Compound	Symmetry	Theory	C44 [GPa]	C55 [GPa]	C66 [GPa]	C15 [GPa]	C25 [GPa]	C35 [GPa]
CrVTe4	C2/m, monoclinic	r2SCAN+rVV10	18.7	14.7	24.3	-1.7	-6.3	-8.8